r2SCAN meta-GGA predicts that orthorhombic Ga1 La1 Pd1 Y1 (Amm2) has a lanthanum 5d occupation number per atom of 2.2, a centroid of the occupied La 5d PDOS (EF = 0) of -1.83 eV, a lanthanum 4f occupation number per atom of 0.2, a centroid of the occupied La 4f PDOS (EF = 0) of -1.64 eV, an yttrium 4d occupation number per atom of 1.8 and a centroid of the occupied Y 4d PDOS (EF = 0) of -1.70 eV.